Simulation summary

formula	space group	method	result
AlInIr4Mn2	P4/mmm, no. 123	r²SCAN	volume of the conventional unit cell 116.3 Å³; number of atoms in the cell 8; volume per atom 14.54 Å³
Ba7In3O2	Cmmm	HSE06	unit cell volume (24 atoms) 807.9 Å³; volume per atom 33.66 Å³
Ti3SiC4	P-43m, no. 215	PET-OMat-S (machine-learned potential)	conventional cell volume 101.1 Å³; number of atoms in the cell 8
AcLaTl2Te3Se	C2/m	HSE06	unit cell volume 1224 Å³; number of atoms in the cell 32; volume per atom 38.25 Å³
ordered Sn0.75Si0.25	F-43m, no. 216	r²SCAN	unit cell volume 1998 Å³; number of atoms in the cell 64
ZnHf2N	R-3m, no. 166	r²SCAN	unit cell volume (hexagonal axes, Z = 3) 184.5 Å³
Tc6Ti2Mn3Cu3Ca2O24	P2, no. 3	r2SCAN+U	unit-cell volume 427.2 Å³; number of formula units Z 1
Rh9V2Ti	P-3m1, no. 164	HSE06	unit cell volume 160.5 Å³; number of formula units Z 1; volume per atom 13.38 Å³